Calculated properties

According to r2SCAN, AlCo6Mn5 (Cmmm, #65) has a net magnetic moment of 20.02 μB/formula unit.
At the r2SCAN level, DyPb2SbO6 (R-3, #148) (remark: 4f moments left out) shows a magnetic moment of 0.00 μB per formula unit.
According to r2SCAN, PdMo (P-3m1, #164) has a magnetic moment of 0.00 μB per formula unit.
According to r2SCAN, Sr2Ir2GeAs (P21) has a magnetic moment of 0.00 μB per formula unit.
At the r2SCAN level, PbTlPt (F-43m, #216) shows a total spin moment of 0.00 μB per formula unit.
At the r2SCAN level, UCaSi (P4/nmm, #129) shows a magnetic moment of 0.00 μB/formula unit.
At the r2SCAN level, AlNb3Zr2 (P63/mmc, #194) shows a total spin moment of 0.00 μB/formula unit.
At the PBE level, Cs5BiTe (Pm) shows a total spin moment of 0.00 μB per formula unit.
At the r2SCAN+rVV10 level, NiScAs (Pnma, #62) shows a total magnetic moment of 0.00 μB per formula unit.
At the r2SCAN level, Cu3TiSi3 (Pmn21, #31) shows a total magnetic moment of 0.00 μB/formula unit.
At the PBE0 level, Hf15Ca16PoO48 (P-1, #2) shows a net magnetic moment of 0.00 μB per formula unit.
At the PBE+D3(BJ) level, FeMn2O6 (Cmce, #64) (remark: not the ground state) shows a total magnetic moment of 8.00 μB/formula unit.
At the r2SCAN+rVV10 level, ZnCo2B2 (Cmmm, #65) shows a magnetic moment of 0.00 μB/formula unit.
At the r2SCAN+rVV10 level, LiNiSn (P63/mmc) shows a total magnetic moment of 0.00 μB per formula unit.
According to LDA+SOC, Sn8CoFe3 (P422, #89) (remark: doubtful; another spin order may be lower) has a total magnetic moment per formula unit of 1.33 μB.
According to HSE06, Ti2NiFeO6 (R3, #146) (remark: another spin order may be lower) has a total magnetic moment of 6.0 μB/formula unit.